{"compound": "Au2Cd3In (110) surface", "space_group": "Pmc2_1, orthorhombic", "method": "DFT-r2SCAN", "work function Φ [eV]": 3.93}
{"compound": "GdAuIn (0001) surface", "space_group": "P-62m, hexagonal", "system": "Au2In3 termination above Gd3Au", "method": "DFT-r2SCAN", "work function Φ [eV]": 4.34}